First-principles data

crystal; symmetry; theory; result
SrMo₂O₇; Ibam, #72; r2SCAN meta-GGA; "density ρ 3.72 g/cm³; formation energy with respect to competing phases 66 meV atom⁻¹; cohesion energy 5.72 eV per atom"
CuY; Pm-3m, #221; DFT (PBEsol); electrical resistivity at 300 K 17 μΩ-cm